DFT results

OsO4 in #121 (at 2 gigapascals) was studied in HSE06+BSE, where its lowest optically allowed excitonic transition energy equals 2.991 eV.